Simulation summary

Sn$_{2}$CdBeAs$_{4}$ (I-4) / r²SCAN / volume: 25.1 Å³/atom
GaAl$_{2}$Sc$_{2}$N$_{5}$ (R-3m) / AM05 / volume: 9.7 Å³/atom